First-principles data

| formula | space group | functional | result |
|---|---|---|---|
| CuTiS2 | R-3m | PBEsol | unit-cell volume (hexagonal axes) 207.6 Å³; number of atoms in the cell 12 |
| rhombohedral Ca4PdO6 | R-3c | PBE | unit-cell volume (hexagonal axes) 860.8 Å³; number of atoms in the cell 66 |
| orthorhombic TaWSi4 | Cmmm | rev-vdW-DF2 | unit-cell volume (12 atoms) 169.4 Å³; volume per atom 14.12 Å³ |
| orthorhombic MgLa2O4 | Cmce | MS1 | unit-cell volume (28 atoms) 387.0 Å³ |
| tetragonal GdAg2 | I4/mmm | PBE | unit-cell volume 134.2 Å³; number of formula units Z 2 |
| tetragonal Al2AsP | P-4m2 | PET-OMAD-S (machine-learned potential) | unit-cell volume 86.50 Å³; number of formula units Z 1 |
| tetragonal CuAgIn2S4 | I-4 | PET-OMAD-S (machine-learned potential) | unit-cell volume (Z = 2) 356.3 Å³ |
| In4AlPBi4 | I-4m2 | r²SCAN | unit-cell volume 688.0 Å³; number of formula units Z 2 |
| tetragonal ZrTaAg | P4/nmm | SOGGA11 | unit-cell volume 119.1 Å³; number of formula units Z 2; volume per atom 19.85 Å³ |
| monoclinic ZnIn2Ga6 | P2/m | r²SCAN | unit-cell volume (9 atoms) 176.8 Å³ |
| LaAsO4 | I41/amd | LDA | unit-cell volume 348.0 Å³; number of atoms in the cell 24 |
| FeSi-type RuSi | - | SOGGA11 | unit-cell volume 107.9 Å³; number of atoms in the cell 8 |
| rhombohedral MoSiC2 | R3m | r²SCAN | unit-cell volume (hexagonal axes) 139.3 Å³; number of atoms in the cell 12 |
| triclinic Sr15BeIn16O40 | P1 | r2SCANh | unit-cell volume 1105 Å³; number of atoms in the cell 72 |
| β-ScO(OH) | - | r2SCAN+rVV10 | unit-cell volume 75.04 Å³; number of formula units Z 2 |
| rhombohedral Ba2CuO2Br | R-3m | PBEsol+U | unit-cell volume (hexagonal axes) 451.9 Å³; number of atoms in the cell 18; volume per atom 25.10 Å³ |
| monoclinic Ba2Sr2Cu3CoO12 | Pm | r²SCAN | unit-cell volume 470.0 Å³; number of formula units Z 2 |
| Bi16Ti14RuWO56 | C2 | r²SCAN | unit-cell volume 2295 Å³; number of atoms in the cell 176; volume per atom 13.04 Å³ |
| tetragonal La2TiZnAs2O2 | P-4m2 | r²SCAN | unit-cell volume (Z = 1) 154.1 Å³ |
| orthorhombic VOCl | Pmmn | r²SCAN | unit-cell volume 101.9 Å³; number of formula units Z 2 |
| monoclinic In3Cu5O4 | Cm | MACE-MPA-0 (machine-learned potential) | unit-cell volume 393.2 Å³; number of atoms in the cell 24 |
| orthorhombic Sr2CdO3 | Immm | LDA | unit-cell volume 178.2 Å³; number of formula units Z 2 |
| tetragonal Ti4AgAl3 | I4/mmm | r2SCAN-L | unit-cell volume (16 atoms) 258.4 Å³ |
| monoclinic NaFeSn2O6 | Pm | r2SCAN+U | unit-cell volume 245.6 Å³; number of formula units Z 2 |